Simulation summary

## Te2SeO7 (Pmn21)
rVV10 results
bulk elastic modulus: 33 GPa

## Sr₃Pt₂Sn₄ (C2/m)
r2SCAN results
ΔHf: -0.81 eV/atom

## Ca₂SiS₄ (Pnma), vacant sulfur site, Wyckoff position 8d at (0.17, 0.54, 0.27), chemical potential limit that minimizes the defect formation energy
r2SCAN with HSE06 band edges results
remark: further charges may be stable
formation energy ΔEf with the Fermi level at the center of the bandgap: 2.19 eV

## YSBr (Pmmn)
r2SCAN+rVV10 results
Vzz at the Br nucleus: -8.34 ×10²¹ V/m²
EFG asymmetry parameter η at the Br site: 0.34
Br quadrupolar coupling constant CQ (absolute value): 62.2 MHz
highest ν_NQR(Br): 31.7 MHz

## 6H-ZnS, vacant zinc site, Wyckoff site 2b, x = 1/3, y = 2/3, z = 0.83
HSE06 results
remark: further charges may be stable
E(+2/0) - E_VBM: 0.61 eV
E_CBM - E(+2/0): 2.78 eV
E(0/-2) - E_VBM: 0.99 eV
E_CBM - E(0/-2): 2.40 eV

## Te_Ge or Te_Si at the interface between Si and the Si₀.₇₅Ge₀.₂₅(001) substrate, 1.66 x 10^14 cm^-2
HSE06 results
remark: the alloy is an ordered stand-in
dopant energy on the Si sublattice deep inside Si₀.₇₅Ge₀.₂₅, relative to the primary interface site: 0.07 eV
relative energy (Si site in the 2nd atomic layer of Si₀.₇₅Ge₀.₂₅ vs. main interface site): 0.00 eV
dopant energy on the Si lattice site in the second Si atomic layer from the interface, relative to the primary interface site: 0.00 eV
energy change on moving the impurity from the main interface site to a substitutional site in the silicon interior: 0.01 eV

## SiS (Pnma), (011) facet
r2SCAN+rVV10 results
surface formation energy: 0.21 J/m²

## film of AgBr(100) (Fm-3m) on Ba₃As₂O₈(0001) (R-3m)
r2SCAN+rVV10 results
ideal work of separation: 0.55 J/m²
minimum distance across the interface d_min: 2.26 Å
potential step due to the interface dipole: 2.19 eV

## FeNi₄ (Immm), ε_biax = +3% in the (100) plane, all other strains zero
PBEsol results
lowest zone-center optical phonon frequency (negative if imaginary): 110.9 1/cm

## Ti₂Mn₃Fe (R-3m)
r2SCAN results
elastic stiffness C11: 243 GPa
elastic stiffness C12: 81.4 GPa
elastic stiffness C13: 90.6 GPa
elastic stiffness C33: 296 GPa
elastic stiffness C44: 96.7 GPa
elastic stiffness C14: 10.8 GPa

## CaPt₃In₂ (P6/mmm)
r2SCAN results
reflectivity for light of wavelength 450 nm: 53 %
reflectivity for light of wavelength 550 nm: 68 %
reflectivity for light of wavelength 633 nm: 66 %
reflectivity for light of wavelength 650 nm: 66 %

## Be₂SSe (I-42d)
PBEsol results
remark: doubtful
effective mass of electrons: 0.35 m_e

## Ti₃CoIr₂ (P4/mmm)
r2SCAN results
μ_Co: 1.52 μB
μ_Ir: -0.05 μB

## AgAlGeO₄ (I-4)
r2SCAN results
remark: signs depend on the cell's orientation
SHG coefficient d31: -0.49 pm/V
SHG coefficient d14: 0.24 pm/V

## NbPtZn (Immm)
r2SCAN results
(ρλ)_max (worst transport axis): 28.0 ×10⁻¹⁶ Ω m²

## rhombohedral LiNbO₃ (R3c), tantalum on the lithium site
DD-RSH-CAM results
E(+4/+3) - E_VBM: 4.66 eV
E_CBM - E(+4/+3): 1.55 eV